First-principles data

compound & symmetry & method & remark & magnetic moment [μB/formula unit] \\
\hline
copper manganese chloride Cu$_2$MnCl$_4$ & I$\bar{4}$2m & HSE06 hybrid DFT & the magnetic order is undecided & 5.00 \\
Rb4BiSnI3 & R3m & r2SCAN+rVV10 & - & 0.00 \\
bismuth manganese fluoride BiMnF$_8$ & Imm2 & r2SCAN+U+rVV10 & - & 0.00 \\
barium cobalt sulfide Ba$_4$CoS$_5$ & Pmc2$_1$ & r2SCAN meta-GGA & - & 0.00 \\
Lu6WO12 & R-3 & DFT (PBE) & - & 0.00 \\
manganese rhenium cadmium germanide Mn$_3$Re$_3$Cd$_2$Ge$_4$ & Cmmm & PBEsol+SOC & another spin order may be lower & 8.84 \\
cesium rubidium vanadium fluoride CsRbV$_2$F$_8$ & P4/nmm & PBE+U & - & 0.00 \\
lanthanum manganese cobalt silicide LaMnCoSi$_2$ & I$\bar{4}$m2 & r2SCAN meta-GGA & - & 0.00 \\
rubidium manganese fluoride Rb$_3$MnF$_6$ & P$\bar{1}$ & PBE+U & another spin order may be lower & 4.0 \\
indium chromium oxide InCrO$_3$ & R3c & r2SCAN+U+rVV10 & the magnetic order is undecided & 3.0 \\
scandium hafnium titanium nitride ScHf$_4$Ti$_2$N$_8$ & C2/m & r2SCAN meta-GGA & - & 0.00 \\
Na2ThS3 & R-3 & HSEsol & - & 0.00 \\
hafnium chromium carbide Hf$_2$Cr$_2$C$_3$ & C2/m & r2SCAN meta-GGA & - & 0.00 \\
D03 FeCo$_3$ & - & DFT (PBE) & - & 7.95 \\
Co-Cu compound CoCu & P$\bar{3}$m1 & DFT (PBEsol) & other calculations of this phase find no net moment & 1.60 \\
MgVO3 & Cmcm & r2SCAN meta-GGA & - & 0.00 \\